First-principles data

## tetragonal CuInGeS4 (I-4)
r2SCAN results
average phonon frequency of the Cu atoms: 113 cm⁻¹
average phonon frequency of the In atoms: 123 cm⁻¹
average phonon frequency of the Ge atoms: 207 cm⁻¹
average phonon frequency of the S atoms: 258 cm⁻¹

## hexagonal lanthanum(III) oxide (P-3m1), under +3.6% shear between [1-100] and [0001]
r2SCAN results
wavenumber of the lowest-lying optical phonon at the Brillouin zone centre (negative if imaginary): 101.8 cm⁻¹
average lattice thermal conductivity at 300 K: 3.741 W/mK
lattice contribution to the thermal conductivity normal to the c axis at 300 K: 3.787 W/mK
κ_ph ∥ c at 300 K: 3.649 W/mK
average lattice thermal conductivity of the isotopically pure crystal at 300 K: 3.742 W/mK

## FePt4Ni4 (I4/mmm), -2.4% uniaxial strain along [100], other dimensions held
PBEsol results
total magnetic moment per atom: 0.74 μB per atom

## NaLiZnTe2 (P3m1), +1.5% biaxial strain in the (0001) plane
mTASK results
orientationally averaged effective hole mass (harmonic average): 0.575 mₑ

## monoclinic Li2MgI4 (C2/m)
PBEsol results
average volume per atom: 32.0 Å³/atom

## tetragonal Ba3In2O5Cl2 (I4/mmm)
r2SCAN results
ab-plane effective electron mass: 0.27 mₑ
effective mass of electrons along the crystallographic c axis: 0.79 mₑ

## triclinic Ti7Si(CO3)16 (P-1)
r2SCANh results
formation enthalpy: -1.96 eV per atom

## tetragonal Sr2OTe (P4/nmm), temperature: 600 K
r2SCAN+rVV10 results
a-axis κ_ph within one 100 nm crystallite: 2.2 W/mK
grain-interior phonon thermal conductivity parallel to b at 100 nm grain size: 2.2 W/mK
intragranular κ_lat along the c axis (grain size 100 nm): 1.3 W/mK

## tetragonal LaTeF (P4/nmm)
PBEsol results
wavenumber of the lowest-lying optical phonon at the Brillouin zone centre (negative if imaginary): 72.30 cm⁻¹
average lattice thermal conductivity at 300 K: 2.848 W/mK
lattice contribution to the thermal conductivity normal to the c axis at 300 K: 3.190 W/mK
κ_ph ∥ c at 300 K: 2.165 W/mK
average lattice thermal conductivity of the isotopically pure crystal at 300 K: 2.874 W/mK

## alpha-aluminium oxide, pair made of Al-site Ge and a vacant O site (Ge_Al–Va_O)
r2SCAN results
remark: Ge_Al–v_O(-3) can rearrange into a lower defect; Ge_Al–v_O can rearrange into a lower defect
ε(-3/-2) − E_v: 6.32 eV

## monoclinic Hf4Si3AsTe4 (P21/m)
r2SCAN results
shear modulus μ: 30 GPa
Young's modulus: 72 GPa

## orthorhombic Sr4Ga3Sn (Pmm2)
r2SCAN results
11 component of the elastic stiffness tensor in Voigt notation: 79.1 GPa
12 component of the elastic stiffness tensor in Voigt notation: 16.5 GPa
13 component of the elastic stiffness tensor in Voigt notation: 18.3 GPa
22 component of the elastic stiffness tensor in Voigt notation: 56.3 GPa
23 component of the elastic stiffness tensor in Voigt notation: 23.8 GPa
33 component of the elastic stiffness tensor in Voigt notation: 51.6 GPa

## orthorhombic KYMgTe3 (Cmcm)
r2SCAN+rVV10 results
nearest-neighbour Mg–Te distance: 2.74 Å
nearest-neighbour Y–Te distance: 3.10 Å
nearest-neighbour K–Te distance: 3.53 Å

## orthorhombic Al3SbTe2 (Immm)
PET-OMAD-S (machine-learned potential) results
wavenumber of the lowest-lying optical phonon at the Brillouin zone centre (negative if imaginary): 73.13 cm⁻¹

## TiSi2 (010) (Cmcm)/CaS (100) (Fm-3m) Schottky contact
r2SCAN+rVV10 with HSE06 band edges results
remark: this method failed a lab check: a barrier's change between two metals on one substrate
n-type Schottky barrier height: 0.85 eV
p-type Schottky barrier height: 2.54 eV

## A15 Ti3Ir, Ti-site Zn (Zn_Ti), 16.7% Zn-doped
HSE12 results
electronic DOS in a window of about ±0.4 eV centered on the Fermi energy: 0.631 states/eV per atom

## monoclinic titanium trisulphide (TiS3) (P21/m), H interstitial (H_i), under the most favorable growth conditions for the defect
r2SCAN+rVV10 with HSE06 band edges results
formation energy (E_F = E_g/2): 1.36 eV

## orthorhombic Mg2GeSiN4 (Pmn21)
r2SCAN results
electron Fröhlich coupling constant: 0.725
polaron binding energy for electrons: 72 meV
m*_pol (electron): 0.35 mₑ
hole polaron coupling constant (Froehlich alpha): 2.09
E_bind of the hole polaron: 211 meV
average longitudinal optical (LO) phonon energy: 98 meV

## B2 CoGa (Pm-3m)
OFR2 results
electronic DOS in a window of about ±0.4 eV centered on the Fermi energy: 0.618 states/eV per atom

## monoclinic Cd2Mn3O8 (C2/m), temperature: 300 K
r2SCAN+U results
κ_ph ∥ a: 9.0 W/mK
b-direction phonon thermal conductivity k_ph: 10 W/mK
lattice thermal conductivity along the c axis: 13 W/mK

## monoclinic Ir3Te4S2 (C2/m)
r2SCAN results
real relative permittivity (n² − k²) at 633 nm: 16
ε″(633 nm): 15

## monoclinic RhNbO4 (C2/m)
HSE06 results
calculated direct band gap: 2.55 eV
calculated E_gap with SO coupling: 2.56 eV

## CaLa2Te4 (P2/m), at 600 K
r2SCAN+rVV10 results
a-axis κ_ph within one 100 nm crystallite: 0.74 W/mK
grain-interior phonon thermal conductivity parallel to b at 100 nm grain size: 1.2 W/mK
intragranular κ_lat along the c axis (grain size 100 nm): 0.93 W/mK

## triclinic ordered GaSe0.375S0.625 (P1)
r2SCAN+D3(BJ) results
cell parameter a: 3.645 Å
unit cell dimension b: 6.311 Å
cell length c: 16.20 Å